At the PBEsol level, AlSbO4 (aluminium antimonate) [#4] shows a lowest optical phonon at the zone centre (negative if imaginary) of -42.59 cm⁻¹.
According to MACE-MPA-0 (machine-learned potential), Au2LaB2C [#139] has a lowest optical phonon at the zone centre (negative if imaginary) of -30.06 cm⁻¹.
At the PET-OMat-S (machine-learned potential) level, CrSrF6 [#149] (at the lattice parameters of SrMoF6) shows a lowest optical phonon at the zone centre (negative if imaginary) of 68.44 cm⁻¹.
According to rVV10, ZnPbTe2 [#160] (-1% isotropic strain within the (0001) plane) has a lowest optical phonon at the zone centre (negative if imaginary) of 21.13 cm⁻¹.
At the vdW-DF-cx level, ordered Rb2S0.5Se0.5 [#123] (-0.5% isotropic strain within the (001) plane) shows a lowest optical phonon at the zone centre (negative if imaginary) of 45.67 cm⁻¹.
According to PBEsol, AlLaGe2 [#164] has a lowest optical phonon at the zone centre (negative if imaginary) of 69.22 cm⁻¹, a resistivity from phonons at 300 K (in the basal plane) of 51.00 μΩ cm, a resistivity from phonons at 300 K (along c) of 253.1 μΩ cm, an electron-phonon coupling constant λ of 0.712 and an electrons' mean free path at 300 K of 3.638 nm.
At the PBEsol level, ScTi3Ag4 [I4mm] (on the lattice of Zr3ScAg4) shows a lowest optical phonon at the zone centre (negative if imaginary) of 54.13 cm⁻¹.
At the PET-OMat-S (machine-learned potential) level, ZrSiC2 [#186] shows a lowest optical phonon at the zone centre (negative if imaginary) of 62.74 cm⁻¹.
According to r2SCAN, Rb2ZnCl4 [I4/mmm] (on the lattice of Rb2CdCl4) has a lowest optical phonon at the zone centre (negative if imaginary) of -77.74 cm⁻¹, a mean electronic relative permittivity of 2.578, a long-wavelength refractive index (mean over directions) of 1.606 and a birefringence (extraordinary less ordinary index) of -0.052.
According to PBEsol, In2TaTi3 [#123] has a lowest optical phonon at the zone centre (negative if imaginary) of 95.32 cm⁻¹.
According to HSE12s, Ga2Ag2Y [#139] has a lowest optical phonon at the zone centre (negative if imaginary) of 76.97 cm⁻¹.
At the PBEsol level, SnCdPAs [#24] (+2% isotropic strain within the (100) plane) shows a lowest optical phonon at the zone centre (negative if imaginary) of 50.24 cm⁻¹.
According to r2SCAN, Cu2In [C2/c] (-1.2% biaxial strain in the (010) plane) has a lowest optical phonon at the zone centre (negative if imaginary) of 47.62 cm⁻¹.
According to MACE-MPA-0 (machine-learned potential), TaHfAlO6 [#102] has a lowest optical phonon at the zone centre (negative if imaginary) of 63.34 cm⁻¹.
According to PET-OMat-S (machine-learned potential), PbCuTi2 [#123] has a lowest optical phonon at the zone centre (negative if imaginary) of 101.1 cm⁻¹.
At the PBEsol level, BaZnBO3F [P-6] (+2% biaxial strain in the (11-20) plane) shows a lowest optical phonon at the zone centre (negative if imaginary) of 101.0 cm⁻¹, a mean electronic relative permittivity of 3.101 and a long-wavelength refractive index (mean over directions) of 1.761.
At the PBEsol level, ordered W1.5Mo0.5Ru [#123] shows a lowest optical phonon at the zone centre (negative if imaginary) of 16.28 cm⁻¹.
At the PBEsol level, ZrNbGe2Sb2 [P4mm] (-3% biaxial strain in the (001) plane, other dimensions held) shows a lowest optical phonon at the zone centre (negative if imaginary) of 116.6 cm⁻¹.
At the SevenNet-0 (machine-learned potential) level, NiVBaSb2 [#119] shows a lowest optical phonon at the zone centre (negative if imaginary) of 34.85 cm⁻¹.
According to PET-OMat-S (machine-learned potential), L12 GaFe3 [#221] (-1% isotropic strain within the (001) plane) has a lowest optical phonon at the zone centre (negative if imaginary) of 179.4 cm⁻¹.
According to r2SCAN, Al3In4As2Sb5 [#160] has a lowest optical phonon at the zone centre (negative if imaginary) of 24.20 cm⁻¹.
At the r2SCAN level, Zr2CaTeO8 [#65] (-1.5% isotropic strain within the (001) plane) shows a lowest optical phonon at the zone centre (negative if imaginary) of 75.09 cm⁻¹.
According to PET-OMat-S+D3(BJ) (machine-learned potential), Mg3HgSe3Te [#156] (+1.2% isotropic strain within the (11-20) plane) has a lowest optical phonon at the zone centre (negative if imaginary) of 22.28 cm⁻¹.
At the r2SCAN+D3(BJ) level, Ti3S2Se4 [P3m1] (-0.5% biaxial strain in the (0001) plane) shows a lowest optical phonon at the zone centre (negative if imaginary) of 26.49 cm⁻¹.